Ag2Li2SeS [No. 6] by RPA@r2SCAN -> LiAgS–LiAgSe mixing energy (Pmn21 endmembers as reference) 5.852 meV per atom